Simulation summary

r²SCAN run on Ge1 O8 Si3 (P2/m, monoclinic) finished: softest optical mode frequency at q = 0 (negative if unstable) = 212.8 1/cm, directionally averaged linear coefficient of thermal expansion (CTE) at room temperature = 4.165 ppm/K, average Grüneisen parameter at room temperature = 1.228, CP(T = 300 K) = 175.2 J/(mol K), standard entropy at 298.15 K = 114.11 J/(mol K)
GGA-PBEsol run on Ba1 O6 Ta2 (P-31m, trigonal) finished: softest optical mode frequency at q = 0 (negative if unstable) = 32.24 1/cm, mean electronic dielectric constant ε∞ = 4.048, directionally averaged linear coefficient of thermal expansion (CTE) at room temperature = 4.408 ppm/K, average Grüneisen parameter at room temperature = 0.531, CP(T = 300 K) = 173.07 J/(mol K), standard entropy at 298.15 K = 215.91 J/(mol K)
GGA-PBEsol run on ZrGeO4 (I41/a), at 15 GPa finished: softest optical mode frequency at q = 0 (negative if unstable) = 163.0 1/cm, directionally averaged linear coefficient of thermal expansion (CTE) at room temperature = 2.745 ppm/K, average Grüneisen parameter at room temperature = 0.803, CP(T = 300 K) = 104.28 J/(mol K), standard entropy at 298.15 K = 90.78 J/(mol K)
r²SCAN run on SiSe2 (I-42d) finished: softest optical mode frequency at q = 0 (negative if unstable) = 71.55 1/cm, directionally averaged linear coefficient of thermal expansion (CTE) at room temperature = 10.27 ppm/K, average Grüneisen parameter at room temperature = 0.521, CP(T = 300 K) = 66.69 J/(mol K), standard entropy at 298.15 K = 96.18 J/(mol K) [measured: SiSe2 (phase not stated): standard entropy = 94.2 J/(mol K) (298 K)]
GGA-PBEsol run on Al2 C1 S1 (P-4m2, tetragonal) finished: softest optical mode frequency at q = 0 (negative if unstable) = 219.5 1/cm, directionally averaged linear coefficient of thermal expansion (CTE) at room temperature = 4.282 ppm/K, linear thermal expansion coefficient perpendicular to the c axis at room temperature = 2.919 ppm/K, CTE ∥ c at room temperature = 7.008 ppm/K, average Grüneisen parameter at room temperature = 0.750, CP(T = 300 K) = 74.08 J/(mol K)
GGA-PBEsol run on In1 N6 Sc4 Y1 (P-3m1, trigonal) finished: softest optical mode frequency at q = 0 (negative if unstable) = 81.39 1/cm, directionally averaged linear coefficient of thermal expansion (CTE) at room temperature = 8.950 ppm/K, average Grüneisen parameter at room temperature = 1.931, CP(T = 300 K) = 241.4 J/(mol K), standard entropy at 298.15 K = 228.2 J/(mol K)
PET-OMAD-S (machine-learned potential) run on Mg1 S3 Zn2 (P3m1, trigonal) finished: softest optical mode frequency at q = 0 (negative if unstable) = 58.97 1/cm, directionally averaged linear coefficient of thermal expansion (CTE) at room temperature = 5.594 ppm/K, average Grüneisen parameter at room temperature = 0.623, CP(T = 300 K) = 134.34 J/(mol K), standard entropy at 298.15 K = 171.90 J/(mol K)
r²SCAN run on Mg1 O6 Pt3 (Cmmm, orthorhombic) finished: softest optical mode frequency at q = 0 (negative if unstable) = 130.5 1/cm, directionally averaged linear coefficient of thermal expansion (CTE) at room temperature = 5.598 ppm/K, average Grüneisen parameter at room temperature = 1.337, CP(T = 300 K) = 181.3 J/(mol K), standard entropy at 298.15 K = 171.9 J/(mol K)
PET-OMAD-S (machine-learned potential) run on Mg2 O1 Sc6 (Fm-3m, cubic) finished: softest optical mode frequency at q = 0 (negative if unstable) = 81.70 1/cm, directionally averaged linear coefficient of thermal expansion (CTE) at room temperature = 11.01 ppm/K, average Grüneisen parameter at room temperature = 1.095, CP(T = 300 K) = 206.91 J/(mol K), standard entropy at 298.15 K = 249.12 J/(mol K)
PET-OMAD-S (machine-learned potential) run on Ba1 Ca1 Te2 (R-3m, rhombohedral) finished: softest optical mode frequency at q = 0 (negative if unstable) = 84.21 1/cm, directionally averaged linear coefficient of thermal expansion (CTE) at room temperature = 13.39 ppm/K, linear thermal expansion coefficient perpendicular to the c axis at room temperature = 13.04 ppm/K, CTE ∥ c at room temperature = 14.08 ppm/K, average Grüneisen parameter at room temperature = 1.220, CP(T = 300 K) = 99.08 J/(mol K)
GGA-PBEsol run on As2 Fe1 (Pnnm, orthorhombic), at 4 GPa finished: softest optical mode frequency at q = 0 (negative if unstable) = 130.9 1/cm, directionally averaged linear coefficient of thermal expansion (CTE) at room temperature = 6.726 ppm/K, average Grüneisen parameter at room temperature = 1.386, CP(T = 300 K) = 67.29 J/(mol K), standard entropy at 298.15 K = 73.83 J/(mol K) [measured: As2 Fe1 (loellingite, Pnnm) at ambient pressure: standard entropy = 80.06 J/(mol K) (298 K); As2 Fe1 (löllingite, Pnnm) at ambient pressure: heat capacity = 74.4 J/(mol K) (natural mineral)]
r²SCAN run on La3 O1 Sc1 (Pm-3m, cubic) finished: softest optical mode frequency at q = 0 (negative if unstable) = 85.77 1/cm, directionally averaged linear coefficient of thermal expansion (CTE) at room temperature = 10.48 ppm/K, average Grüneisen parameter at room temperature = 1.215, CP(T = 300 K) = 123.25 J/(mol K), standard entropy at 298.15 K = 200.60 J/(mol K)
r²SCAN run on Al4PAs2Sb (P-42m) finished: softest optical mode frequency at q = 0 (negative if unstable) = 92.96 1/cm, directionally averaged linear coefficient of thermal expansion (CTE) at room temperature = 4.023 ppm/K, average Grüneisen parameter at room temperature = 0.577, CP(T = 300 K) = 175.28 J/(mol K), standard entropy at 298.15 K = 212.96 J/(mol K)
PET-OMAD-S (machine-learned potential) run on Al1 In1 P2 (Pmm2, orthorhombic) finished: softest optical mode frequency at q = 0 (negative if unstable) = 49.82 1/cm, directionally averaged linear coefficient of thermal expansion (CTE) at room temperature = 2.970 ppm/K, average Grüneisen parameter at room temperature = 0.414, CP(T = 300 K) = 87.04 J/(mol K), standard entropy at 298.15 K = 111.96 J/(mol K)
GGA-PBEsol run on SrZrN2 (R-3m) finished: softest optical mode frequency at q = 0 (negative if unstable) = 101.6 1/cm, directionally averaged linear coefficient of thermal expansion (CTE) at room temperature = 10.25 ppm/K, linear thermal expansion coefficient perpendicular to the c axis at room temperature = 10.98 ppm/K, CTE ∥ c at room temperature = 8.776 ppm/K, average Grüneisen parameter at room temperature = 2.084, CP(T = 300 K) = 84.20 J/(mol K)
PET-OMAD-S (machine-learned potential) run on N2 O1 Si1 Zr1 (Cc, monoclinic) finished: softest optical mode frequency at q = 0 (negative if unstable) = 139.6 1/cm, directionally averaged linear coefficient of thermal expansion (CTE) at room temperature = -0.463 ppm/K, average Grüneisen parameter at room temperature = -0.111, CP(T = 300 K) = 82.90 J/(mol K), standard entropy at 298.15 K = 78.15 J/(mol K)